Simulation summary

[r2SCAN] CuBe2GaTe4 [I-42m]: bandgap at T = 300 K calculated with r²SCAN+rVV10 = 0.97 eV
[r2SCAN] MgSc2Te4 [Fd-3m]: bandgap at T = 300 K calculated with r²SCAN+rVV10 = 0.70 eV